Crystal	Symmetry	Method	Formation energy from the elements [eV/atom]
Li4TiS4	I222	r²SCAN+rVV10	-1.5